DFT results

crystal & method & net moment [μB per formula unit] \\
\hline
pure-silica zeolite RHO (SiO2) & BEEF-vdW & 0.00 \\